formula; space group; case; functional; surface EA [eV]
HgSbP; No. 156; (11-20) surface plane, 3.8 Å slab; hybrid DFT (HSE06); 3.89
Ba2YNbO6; No. 225; (111) surface plane, terminated by a half-occupied layer of Y, with BaO3 beneath, from the bulk band edges; DFT (r2SCAN); -0.37